With r²SCAN+rVV10, we obtain for NdSb (space group Fm-3m) a density ρ of 6.84 g/cm3 and a density of states at the Fermi level of 0.115 per eV per atom. With r²SCAN+rVV10, we obtain for magnesium tetraboride (100) with an YCu₅(0001) overlayer (remark: this method failed a lab check: work of separation) a W_sep of 2.34 J m-2. With DFT-r2SCAN, we obtain for monoclinic CaPt₂Sn₂ (space group #11) a bare conduction-electron plasma energy Ep of 4.39 eV, a lowest bare plasma energy over all polarisations of 3.16 eV, a lowest-energy plasmon of 12.28 eV, a −ε′/ε″ (633 nm) of 0.72, a solar energy absorption of an opaque layer of 35 % and a light transmittance τv of a 10 nm layer of 32 %. Calculations on orthorhombic La₄FeSb₂S₁₀ (space group #57) with r²SCAN shifted to the HSE06 gap yield a calculated optical absorption onset relative to Eg of 0.00 eV, a direct-transition absorption onset at α = 10 × 10⁴ cm⁻¹ of 2.07 eV and a η_max of an ideal 0.5 μm thick solar cell (direct transitions only) of 20.1 %. With DFT-r2SCAN, we obtain for monoclinic Y₆Ge₃Se₂S (space group #12) a barycentre of the filled part of the Se 4p band referenced to the Fermi energy of -4.10 eV, a per-atom electron population of the occupied S(3p) states of 4.8 and a barycentre of the filled part of the S 3p band referenced to the Fermi energy of -4.27 eV. With PBEsol+DMFT, we obtain for tetragonal KMnAs (space group #129) (remark: not the ground state) a maximum dynamically screened moment of a d shell in the paramagnetic state of 2.629 Bohr magnetons and a largest instantaneous d-shell magnetic moment of 3.058 Bohr magnetons. With DFT-r2SCAN, we obtain for trigonal LaGeTaO₆ (space group #149) a bulk modulus B of 155 GPa. Calculations on orthorhombic Cs₃CdI₅ (space group #62) with DFT-HSE06 yield a calculated min. direct gap of 3.90 eV, a calculated Eg (with SOC) of 3.63 eV and a calculated direct gap Eg,dir with spin-orbit coupling included of 3.63 eV.